compound, symmetry, case, theory, remark, computed band gap bowing parameter [eV]
Lu0.25Tb0.75VO4, "I4_1/amd, tetragonal", randomly mixed alloy, HSE06, 4f levels left out, 0.02